First-principles data

Formula & System & Theory & Remark & Binding energy (positive if they attract) (Al_Zr(0) + Ca_Zr(0) → Al_Zr–Ca_Zr(0)) [eV] \\
\hline
monoclinic ZrO2 & calcium on the zirconium site neighboring aluminum on the zirconium site & HSE & the host may rearrange around Al_Zr–Ca_Zr(0); the host may rearrange around Ca_Zr(0) & 1.26 \\